Calculated properties

Q: What does HSE06 give for Sr2Mn2OTe2F2 in I4/mmm?
A: The conventional cell volume is 367.6 Å³ and the number of atoms in the cell is 18.

Q: What does r²SCAN give for Fe6GaB2 in Immm?
A: The volume of the unit cell is 373.7 Å³ and the number of atoms in the cell is 36.

Task: estimate the PBE result for NiAs-type MoN.
Answer: unit cell volume (4 atoms) 40.31 Å³ and volume per atom 10.08 Å³

Q: What does r²SCAN give for FeCo3 in R-3m?
A: The volume of the unit cell (hexagonal axes, 12 atoms) is 133.2 Å³.

Q: What does r2SCAN+rVV10 give for LaAgMgSe3 in P-1?
A: The unit cell volume is 560.6 Å³ and the number of atoms in the cell is 24.

Task: estimate the PBE result for AuIn in R-3m (remark: doubtful: it relaxed to a cell whose proportions differ from the given one's by over 8%).
Answer: cell volume (hexagonal axes) 133.2 Å³ and number of atoms in the cell 6

Q: What does r²SCAN give for FeGaV3Se8 in R3m?
A: The cell volume V (hexagonal axes, 39 atoms) is 808.1 Å³.

Q: What does r²SCAN give for Fe2SBr2 in C2?
A: The volume of the conventional unit cell (Z = 6) is 663.6 Å³ and the volume per atom is 22.12 Å³.

Q: What does revTPSS give for NaSr2Pb2B3N6 in Fmmm?
A: The unit cell volume is 864.7 Å³ and the number of atoms in the cell is 56.

Q: What does LDA give for Sc2HfAu in P4/mmm?
A: The conventional cell volume (4 atoms) is 78.31 Å³ and the volume per atom is 19.58 Å³.

Q: What does PBE give for Cs2NiAuF6 in Fm-3m?
A: The unit-cell volume (Z = 4) is 680.5 Å³.

Task: estimate the rev-vdW-DF2 result for GeBi2SeTe3 in R3m.
Answer: volume of the unit cell (hexagonal axes, 21 atoms) 656.1 Å³

Q: What does r2SCAN+U give for AgPb2PuO6 in R3?
A: The volume of the unit cell (hexagonal axes) is 461.7 Å³ and the number of atoms in the cell is 30.

Task: estimate the PBEsol result for ReRh3 in P63/mmc.
Answer: volume of the unit cell (Z = 2) 109.4 Å³

Q: What does r²SCAN give for Th3Zr2Pt5Sn5 in P3m1?
A: The volume of the conventional unit cell (Z = 1) is 356.8 Å³ and the volume per atom is 23.79 Å³.

Task: estimate the r²SCAN result for YPd5Sn in P4/mmm.
Answer: volume of the conventional unit cell (Z = 1) 125.9 Å³

Q: What does HSEsol give for MgZn3Se4 in I-42m?
A: The unit cell volume is 371.0 Å³, the number of formula units Z is 2 and the volume per atom is 23.19 Å³.

Task: estimate the r²SCAN result for Mg2Hg5S5Se2 in Cm.
Answer: unit cell volume (28 atoms) 727.6 Å³ and volume per atom 25.99 Å³

Q: What does PBEsol+D3(BJ) give for cubic antiperovskite Ca3GeO?
A: The unit cell volume is 97.81 Å³ and the number of formula units Z is 1.

Q: What does PET-OMAD-S (machine-learned potential) give for MgPbSnSe3 in P3m1?
A: The volume of the conventional unit cell is 150.2 Å³ and the number of atoms in the cell is 6.

Q: What does PBE0 give for TiCl4 in P21/c?
A: The volume of the conventional unit cell (20 atoms) is 824.4 Å³.

Task: estimate the r²SCAN result for BiZrF7 in P21.
Answer: volume of the conventional unit cell 296.1 Å³, number of atoms in the cell 18 and volume per atom 16.45 Å³

Q: What does PET-MAD-S 1.6 (machine-learned potential) give for FeB-type LaSi?
A: The unit cell volume is 203.9 Å³ and the number of formula units Z is 4.

Q: What does PET-MAD-S 1.6 (machine-learned potential) give for CdMoIr2 in P4/mmm?
A: The unit-cell volume is 62.50 Å³, the number of formula units Z is 1 and the volume per atom is 15.63 Å³.

Task: estimate the r²SCAN result for ScPtCd in Cmcm.
Answer: cell volume V (12 atoms) 226.3 Å³

Task: estimate the LDA result for Mg4SiGeO8 in F-43m.
Answer: conventional cell volume 528.8 Å³ and number of formula units Z 4

Q: What does TM give for Ga2AlB2N5 in R3m?
A: The conventional cell volume (hexagonal axes, Z = 3) is 270.0 Å³.

Q: What does PET-MAD-S 1.6 (machine-learned potential) give for W4MoC4 in I4/m?
A: The unit cell volume (Z = 2) is 196.6 Å³.

Q: What does r²SCAN give for Y3Sc2AlN6 in C2/m?
A: The cell volume is 300.7 Å³, the number of atoms in the cell is 24 and the volume per atom is 12.53 Å³.

Q: What does MACE-MPA-0 (machine-learned potential) give for AlWMoNi in F-43m?
A: The unit cell volume is 225.1 Å³ and the number of atoms in the cell is 16.

Task: estimate the PET-OMat-S (machine-learned potential) result for Au2InGaTe4 in I-42m.
Answer: unit-cell volume 526.2 Å³, number of atoms in the cell 16 and volume per atom 32.89 Å³

Task: estimate the HSE06 result for Ga6Al2P4Sb3As in Cm.
Answer: cell volume 757.7 Å³ and number of atoms in the cell 32